crystal  symmetry  method  result
Ga₃I₄Li  I4/mmm  HSE06  theoretical smallest direct gap 1.65 eV; theoretical E_gap with SO coupling 1.61 eV; theoretical direct gap E_g,dir with spin-orbit coupling included 1.61 eV
Rb3CuF6  I4/m  r2SCAN  theoretical smallest direct gap 2.31 eV